First-principles data

PET-OMat-S (machine-learned potential) gives tin ditelluride [No. 227] a unit cell volume (48 atoms) of 1592 Å³.

PBE predicts that Cu2InScO4 [No. 12] has a unit cell volume of 221.4 Å³ and a number of formula units Z of 2.

PBEsol predicts that BaSeCl [No. 12] has a unit cell volume of 354.3 Å³, a number of formula units Z of 4 and a volume per atom of 29.53 Å³.

r2SCAN gives Ca3Cu4Ge4 [No. 71] a unit-cell volume (Z = 2) of 396.7 Å³.

r2SCAN gives YAgGe [No. 189] a unit cell volume of 185.9 Å³ and a number of formula units Z of 3.

r2SCAN predicts that YHf2N3 [No. 164] has a volume of the conventional unit cell of 74.46 Å³, a number of atoms in the cell of 6 and a volume per atom of 12.41 Å³.

PET-OMAD-S (machine-learned potential) predicts that SrPdCuGe2 [No. 119] has a cell volume (Z = 2) of 187.3 Å³.

r2SCAN gives CdHg3S4 [No. 160] a cell volume (hexagonal axes) of 623.7 Å³ and a number of formula units Z of 3.

LDA gives h-scandium(III) nitride a volume of the unit cell of 51.34 Å³, a number of formula units Z of 2 and a volume per atom of 12.83 Å³.

r2SCAN gives FeNiPd2As2 [P-4m2] a conventional cell volume of 84.54 Å³, a number of formula units Z of 1 and a volume per atom of 14.09 Å³.

vdW-DF-cx predicts that KNaBaBi3ReO13 [No. 147] has a unit cell volume of 666.0 Å³ and a number of atoms in the cell of 40.

SevenNet-0 (machine-learned potential) gives Sn3Si3C4Ge2 [No. 25] a cell volume V of 198.7 Å³ and a number of formula units Z of 1.